According to r2SCAN+rVV10, GdTe2 (space group P4/nmm) has an energy above the convex hull of 6 meV atom⁻¹, a cohesive energy of the solid of 4.49 eV per atom, a Fermi-level density of states of 0.20 per eV per atom, a γ_bare of 1.41 mJ/(mol K²), a crystal density of 7.80 g/cm^3 and a formation energy with SOC of -1.388 eV per atom.